Calculated properties

When a Mg dopant on a Hf site adjacent to an Y dopant on a Zr site in HZO in Pc (ordered alloy structure) is calculated with PBE0, the metastable (2−/−) charge transition level above the VBM is 1.74 eV and the metastable (3−/2−) charge transition level above the VBM is 1.71 eV. We ran HSE06 on a Se dopant on an As site adjacent to an As vacancy defect in gallium arsenide (remark: Se_As–v_As(-2) can rearrange into a lower defect; Se_As–v_As can rearrange into a lower defect) and found that its metastable (2−/−) charge transition level above the VBM is 1.19 eV and its metastable (2−/−) charge transition level below the CBM is 0.16 eV. When N on O's site next to a vacancy of In in InGaZnO4 in P2/m (an ordered alloy) is calculated with r2SCAN, the metastable (−/0) charge transition level above the VBM is 1.77 eV, the metastable (2−/−) charge transition level above the VBM is 1.53 eV and the metastable (3−/2−) charge transition level above the VBM is 1.27 eV.